First-principles data

According to r²SCAN, gadolinium lutetium oxide (GdLu7O12) (space group I212121) has a gadolinium electric field gradient (Vzz) of -16.5 ×10²¹ V/m², a Gd-site field-gradient asymmetry parameter of 0.65, an absolute value of the nuclear quadrupole coupling constant of gadolinium of 506 MHz and a highest pure quadrupole resonance frequency of gadolinium of 270 MHz.

According to r2SCAN+rVV10 with HSE06 band edges, Pb_Tl in thallium dysprosium selenide (TlDySe2) (space group R-3m) (in the growth that favours it most) (remark: further charges may be stable) has a ΔEf(q = +1) with the Fermi energy at the VBM of -0.12 eV and a ΔEf(q = 0) with the Fermi energy at the VBM of 1.09 eV.

According to r²SCAN, intermetallic La3Ni7Zn2 (space group R-3m) has a lanthanum 5d occupation number per atom of 2.6, a centre of gravity of the occupied La 5d states with respect to the Fermi energy of -2.67 eV, a lanthanum 4f occupation number per atom of 0.3, a centre of gravity of the occupied La 4f states with respect to the Fermi energy of -1.83 eV, a nickel 3d occupation number per atom of 8.9 and a centre of gravity of the occupied Ni 3d states with respect to the Fermi energy of -1.85 eV.

According to the bands' velocities (r2SCAN, with PBEsol's spin-orbit correction), intermetallic ScZr4Os5 (space group P4/m) has a ħω_p (r²SCAN) of 4.70 eV.

According to HSE06, BeSeO4 (space group I-4) has a calculated direct gap Eg^dir of 6.91 eV.

At the HSE06 level, magnesium titanium oxide (Mg5Ti13O30) (space group Cm) shows a max. abs. magnetic moment per Ti atom (within atomic spheres) of 0.65 Bohr magnetons.

According to r2SCAN, with a core hole, barium bismuth cadmium oxide (Ba2BiCdO6) (space group R-3) (element: O) has a mean O 1s core-level binding energy from core-hole calculations of 526.77 eV and a maximum O 1s BE difference between sites of 0.00 eV.

At the HSE06 level, CsCl-type RuSi (space group Pm-3m) (-1.2% uniaxial strain along [111]) shows a minimum optical phonon frequency ω_min at the Γ point (imaginary modes negative) of 217.2 cm^-1.

At the r²SCAN level, intermetallic CoPd2Sn4 (space group R-3m) shows a ρλ product along the least favorable axis of 45.9 ×10⁻¹⁶ Ω m².

According to r2SCAN+rVV10 shifted to the HSE06 gap, C8H22Al2F2N2O8P2 (space group P-1) has a refractive index in the long-wavelength limit of 1.51, an electronic dielectric constant of 2.29, a 589 nm refractive index of 1.52, an optical anisotropy Δn in the long-wavelength limit of 0.007, a birefringence value (Δn) at λ = 589 nm of 0.008 and a constringence of 83.

At the r²SCAN level, zirconium oxide (Zr18O11) (space group Cmc21) (no spin) shows a mass per unit volume of 6.82 g/cm^3, an E_coh of 6.82 eV atom⁻¹ and a total density of states (TDOS) at EF of 0.339 per eV per atom.

According to r²SCAN, barium gold silicide (Ba2Au3Si) (space group Pmm2) has a bulk modulus B of 54 GPa.

According to HSE06, erbium silver silicide (ErAgSi) (space group P-62m) has a D(E) averaged from about 0.2 eV below to about 0.2 eV above EF of 0.110 states/eV per atom, a spin polarisation in the vicinity of the Fermi level of 4.33 % and a largest atomic spin magnetic moment of 3.029 Bohr magnetons.

At the r²SCAN level, intermetallic Cr3Re4 (space group I4/mmm) shows a formation energy of 0.16 eV atom⁻¹.

According to r2SCAN+rVV10, rubidium lead arsenide (RbPbAs) (space group P3m1) has an average volume per atom of 34.7 Å³/atom.

At the r2SCAN+rVV10 level, Na2BeGeCl6 (space group R3) shows an average atomic basin volume of sodium from Bader analysis of 9.4 Å³, an average atomic basin volume of beryllium from Bader analysis of 2.1 Å³, an average atomic basin volume of germanium from Bader analysis of 19.0 Å³ and an average atomic basin volume of chlorine from Bader analysis of 33.8 Å³.